Simulation summary

Q: What does r2SCAN+rVV10 give for Ba₂Te₃O₈ (C2/c)?
A: The effective hole mass along the crystallographic c axis is 10 m_e, the b-axis hole effective mass is 13 m_e and the mh* (⊥ bc plane) is 35 m_e.

Q: What does r2SCAN+rVV10 give for K₂BaHg₂Se₄ (C2/m)?
A: The effective hole mass along the crystallographic c axis is 0.63 m_e, the b-axis hole effective mass is 0.93 m_e and the mh* (⊥ bc plane) is 9.0 m_e.

Task: estimate the r2SCAN+rVV10 result for Ca₄AsS₂Br (I4/mmm).
Answer: effective mass of holes in the a–b plane 0.59 m_e and effective hole mass along the crystallographic c axis 1.1 m_e

Q: What does r2SCAN+rVV10 give for C₄₀H₂₄S₂ (P1̄)?
A: The effective mass of holes at 3° to the b-axis is 0.65 m_e and the effective hole mass along a direction 22° from the a axis is 29 m_e.

Task: estimate the r2SCAN+rVV10 result for RbKIn2Cl4 (P2/m).
Answer: effective mass of holes in the a direction 4.0 m_e, b-axis hole effective mass 4.2 m_e and hole effective mass mh* normal to the (001) plane 6.5 m_e

Q: What does r2SCAN+rVV10 give for K₃TaTeSe₃ (R3m)?
A: The effective mass of holes in the a–b plane is 1.7 m_e and the effective hole mass along the crystallographic c axis is 1.2 m_e.

Task: estimate the r2SCAN result for Mg₃HgO₄ (Pmn2₁).
Answer: effective hole mass along the crystallographic c axis 0.76 m_e, effective mass of holes in the a direction 6.6 m_e and b-axis hole effective mass 23 m_e

Q: What does r2SCAN give for CaAgF6 (P-1)?
A: The effective hole mass mh parallel to [011̄] is 0.60 m_e, the effective mass of holes at an angle of 13° to [11̄1̄] is 14 m_e and the effective mass of holes at an angle of 21° to [110] is 33 m_e.

Q: What does r2SCAN+rVV10 give for Rb2UO2Cl4 (C2/m)?
A: The effective mass of holes at an angle of 23° to [101] is 1.5 m_e, the effective mass of holes at an angle of 15° to [101̄] is 11 m_e and the b-axis hole effective mass is 34 m_e.

Task: estimate the r2SCAN+rVV10 result for BeICl (C2/m).
Answer: b-axis hole effective mass 4.0 m_e, effective mass of holes at an angle of 22° to [101̄] 5.0 m_e and effective mass of holes at an angle of 25° to [101] 7.6 m_e

Q: What does r2SCAN+rVV10 give for TlSrPO₄ (P2₁/m)?
A: The b-axis hole effective mass is 4.3 m_e, the effective mass of holes at an angle of 18° to [101] is 9.7 m_e and the effective mass of holes at an angle of 7° to [101̄] is 18 m_e.

Task: estimate the r2SCAN+rVV10 result for CsCuAl₂Br₈ (P3̄).
Answer: effective mass of holes in the a–b plane 16 m_e and effective hole mass along the crystallographic c axis 27 m_e